Calculated properties

Within vdW-DF-cx, a neutral Cs vacancy defect (14-fold site) in PtCs₂P₂ (Cmcm, No. 63) (periodic cell with 30 atoms) (remark: doubtful) is found to have a total spin moment per cell of 0.465 μB and a highest spin moment of any atom of 0.070 μB. Within r²SCAN, a neutral Se self-interstitial in KCsSeF₆ (P312, No. 149) (periodic cell with 27 atoms) is found to have a total spin moment per cell of 2 μB and a highest spin moment of any atom of 1.104 μB. A Sr-for-Y substitution in M'-yttrium tantalate (P2/c, No. 13) (substitution level 1/4) was studied in optB88-vdW (remark: doubtful: the moment doesn't fit the electron count, so bands are partly filled on this k-mesh), where its total spin moment per cell equals 0.808 μB and its highest spin moment of any atom equals 0.066 μB. Within GGA-PBEsol, a Be-for-B substitution in LiK₂BO₃ (C2, No. 5) (substitution level 1/4) is found to have a total spin moment per cell of 1 μB and a highest spin moment of any atom of 0.307 μB. A neutral P vacancy (site 6 of 7) in Ga4B3P7 (Cm) (42-atom cell) was studied in GGA-PBEsol (remark: doubtful: the moment doesn't fit the electron count, so bands are partly filled on this k-mesh), where its total spin moment per cell equals 0.872 μB and its highest spin moment of any atom equals 0.239 μB. A W-for-Hf substitution in orthorhombic-II hafnia (substitution level 1/8) was studied in GGA-PBEsol, where its total spin moment per cell equals 2 μB and its highest spin moment of any atom equals 0.935 μB. Within r²SCAN, a Fe-for-Ag substitution in monoclinic silver(I) carbonate (substitution level 1/12) (remark: doubtful: the moment doesn't fit the electron count, so bands are partly filled on this k-mesh) is found to have a total spin moment per cell of 3.527 μB and a highest spin moment of any atom of 3.384 μB. Within GGA-PBEsol, a Zn-for-Al substitution in sodium tetrafluoroaluminate (P2₁/m, No. 11) (substitution level 1/4) is found to have a total spin moment per cell of 1 μB and a highest spin moment of any atom of 0.212 μB.